1. Co4RhIr in Immm, No. 71: r2SCAN meta-GGA real part of the dielectric function at 633 nm -8.5, absorptive part ε_2 of the complex permittivity for 633 nm light 39
2. Li4PdHfO6 in C2, No. 5: r2SCAN meta-GGA electron effective mass at 6° from [101] 1.2 mₑ, electron effective mass along the b axis 3.7 mₑ, electron effective mass at 6° from [10−1] 12 mₑ
3. Y3Ni6Ga2 in Im-3m, No. 229: r2SCAN meta-GGA ħω_p (intraband, unscreened) 2.19 eV, position of the lowest plasmon resonance 14.21 eV, negative of the ratio of the real to the imaginary part of the permittivity at 633 nm 0.56, solar absorptance at zero transmittance 38 %, fraction of daylight transmitted by a 10-nm-thick film 23 %, absorptive part ε_2 of the interband dielectric function averaged from 800 to 2500 nm 45
4. CdInBiTe in R3m, No. 160, with the lattice vectors of CdInSbTe: DFT-LDA incompressibility 56 GPa
5. Sr2Pd4ZnSb3 in P-4m2, No. 115: r2SCAN meta-GGA closest Pd–Sb contact distance 2.62 angstrom, closest Pd–Zn contact distance 2.62 angstrom, closest Sr–Pd contact distance 3.47 angstrom
6. La2Mn17 in R-3m: DFT (PBEsol) (remark: doubtful) magnetization M 0.27 μB/atom
7. V3Ir2Pt in P4/mmm, No. 123: r2SCAN meta-GGA absorptive part ε_2 of the interband dielectric function averaged from 800 to 2500 nm 35
8. KLiBeF4 in P63, holes: r²SCAN + spin-orbit coupling (remark: The holes are so heavy that they may hop rather than move in bands, which the calculation assumes) Seebeck coefficient S at T = 600 K and doping concentration 1e+18 cm⁻³ 865 uV/K, Seebeck coefficient S at T = 600 K and doping concentration 1e+19 cm⁻³ 667 uV/K, Seebeck coefficient S at T = 600 K and doping concentration 1e+20 cm⁻³ 468 uV/K, Seebeck coefficient S at T = 600 K and doping concentration 1e+21 cm⁻³ 268 uV/K
9. Fd-3m C(100) on R-3m CaGa2As2(10-14): r²SCAN+rVV10 separation work 1.46 J m⁻², shortest distance across the interface 1.97 angstrom, interface dipole potential step ΔV 1.92 eV
10. P4/mmm MnGa(001) on Pnma CaTiO3(010): r²SCAN+rVV10 (remark: this method failed a lab check: work of separation) separation work 2.34 J m⁻²
11. ZrO5 in Cmcm: rev-vdW-DF2 mean atomic volume 13.4 Å³/atom
12. black P in Cmce, No. 64, substitutional germanium impurity, defect formation energy minimized over growth conditions: r²SCAN+rVV10 with HSE06 band edges defect formation energy at mid-gap 0.46 eV
13. Ta6MnSn2 in P-62m: r2SCAN meta-GGA absorptive part ε_2 of the interband dielectric function averaged from 800 to 2500 nm 39
14. PaMn2GaGe in I4mm, (110) surface: r2SCAN meta-GGA WF 3.86 eV
15. Ti4NbRu in C2/m, No. 12: r2SCAN meta-GGA magnetization M 0.05 μB/atom
16. PrHIBr in P-3m1: r²SCAN+rVV10 shifted to the HSE06 gap zero-frequency electronic refractive index 2.19, optical permittivity ε_opt 4.80, index of refraction at 589 nm 2.28, birefringence Δn at long wavelengths 0.058, double refraction for 589 nm light 0.073, Abbe number V_d 19